| Crystal | Space group | Theory | Result |
|---|---|---|---|
| Sn$_{4}$GaPd$_{3}$Sr$_{2}$ | P$\bar{4}$m2 | r2SCAN | bandwidth of hyperbolic dispersion 0.00 eV; mean interband ε″ (800–2500 nm) 36 |
| AuInAl | F-43m | r2SCAN | D$_{calc}$ 9.00 g/cm^3; E$_{compound}$ − E$_{competing}$ phases 88 meV per atom; cohesive energy E$_{c}$ 3.45 eV per atom; density of states at the Fermi level 0.28 per eV per atom |